optB88-vdW gives AlCu₂Ti in #99 a DOS near E_F (about ±0.2 eV) of 0.632 states/eV per atom and a mean Fermi speed of 3.813 10⁵ m/s.
LDA gives CuIr in #123 (same cell size and shape as NiCu) a DOS near E_F (about ±0.2 eV) of 1.045 states/eV per atom and a mean Fermi speed of 4.732 10⁵ m/s.